Calculated properties

| Compound | Symmetry | System | Method | Remark | Result |
|---|---|---|---|---|---|
| LiAg2VO4 | C2221, #20 | - | r²SCAN | - | magnetic moment 0.00 μB/atom |
| C6H3Cl3O | P21/c, #14 | - | r²SCAN+rVV10 | - | energy above hull 211 meV/atom; cohesive energy 4.86 eV/atom; density 1.90 g/cm³ |
| CaSn5Te6 | C2/m, #12 | - | r²SCAN + spin-orbit coupling | The undoped crystal's own electrons and holes change the coefficient by 10 μV/K or more up to 10¹⁸ per cm³ at 600 K and up to 10¹⁹ at 900 K, and the second set's often at heavier doping and lower temperature too. Those values hang on the gap, and on giving electrons and holes the same relaxation time. r2SCAN usually makes a gap too narrow. HSE06 gives these bands a gap of 0.51 eV | undoped Seebeck coefficient with scattering by density of states (300 K) 234 μV/K; undoped Seebeck coefficient with scattering by density of states (600 K) 165 μV/K; undoped Seebeck coefficient with scattering by density of states (900 K) 113 μV/K |
| NdMg12 | I4/mmm | - | r²SCAN | - | electrons outside the atoms per formula unit 8.57 |
| TeSeBr | Cmcm, #63 | - | r²SCAN+rVV10 | - | states at Fermi level with spin-orbit coupling 0.25 per eV per atom |
| TlHgCdCl5 | C2/c | - | r²SCAN+rVV10 | - | volume 28.0 Å³/atom |
| BaCr(PO4)2 | C2/m | - | r²SCAN+U | - | mean spins with what they induce (Cr) 2 μB |
| MgZn2S3 | Imm2, #44 | point defect Li_{Zn}, Δμ at the growth limit of lowest defect ΔHf | r²SCAN with HSE06 band edges | - | formation energy with Fermi level in mid gap 0.01 eV |
| ruthenium diboride | Pmmn, #59 | neutral point defect V_{Ru}, Ru-rich | r²SCAN | - | unrelaxed formation energy 4.67 eV; change of net moment 0.0 μB |
| antifluorite Na2O(111)/zircon-type HfSiO4(100) stack | - | - | r²SCAN+rVV10 | - | work of separation 0.886 J/m²; shortest distance across 1.88 Å; interface dipole -2.75 eV |
| ordered Hg0.8Cd0.2S | P3m1, #156 | - | r²SCAN + spin-orbit coupling | The undoped crystal's own electrons and holes change the coefficient by 10 μV/K or more up to 10¹⁹ per cm³ at 300 K, up to 10²⁰ at 600 K and up to 10²⁰ at 900 K, and the second set's often at heavier doping and lower temperature too. Those values, of which some even have their sign reversed, hang on the gap, and on giving electrons and holes the same relaxation time. r2SCAN usually makes a gap too narrow | undoped Seebeck coefficient (a, 300 K) -126 μV/K; undoped Seebeck coefficient (a, 600 K) -102 μV/K; undoped Seebeck coefficient (a, 900 K) -88 μV/K |
| MgAg2Ga8 | C2/m, #12 | - | r²SCAN | - | absorption of a small sphere in water (400 to 700 nm) 8.7 μm²/μm³; absorption of a small sphere in water (700 to 1350 nm) 2.8 μm²/μm³ |